First-principles data

formula  space group  case  method  formation energy (charge +1, Fermi level at VBM) [eV]  formation energy (charge 0, Fermi level at VBM) [eV]
Be2Ge2As3P  C2  Sb on Ge's site, in the growth that favours it most  r2SCAN with HSE06 band edges  0.42  1.56